Simulation summary

When cubic SrSi23 in Pm-3n, cubic is calculated with r2SCAN, the energy above hull is 108 meV/atom, the cohesive energy is 4.49 eV/atom, the states at Fermi level is 0.25 per eV per atom, the unenhanced Sommerfeld coefficient is 14.2 mJ/(mol K²) and the density is 2.29 g/cm³. We ran r2SCAN on orthorhombic Mo5B6 in Cmmm, orthorhombic and found that its energy above hull is 41 meV/atom, its cohesive energy is 6.40 eV/atom, its states at Fermi level is 0.39 per eV per atom, its unenhanced Sommerfeld coefficient is 10.2 mJ/(mol K²) and its density is 8.35 g/cm³. When hexagonal Ni4HoB in P6/mmm, hexagonal is calculated with r2SCAN, the energy above hull is 0.0 meV/atom, the states at Fermi level is 0.37 per eV per atom, the unenhanced Sommerfeld coefficient is 5.22 mJ/(mol K²) and the density is 9.47 g/cm³. We ran r2SCAN on Zr5SnGe2 in I4/mcm and found that its energy above hull is 27 meV/atom, its cohesive energy is 5.70 eV/atom, its states at Fermi level is 0.88 per eV per atom, its unenhanced Sommerfeld coefficient is 16.56 mJ/(mol K²), its density is 7.20 g/cm³ and its formation energy with spin-orbit coupling is -0.769 eV/atom.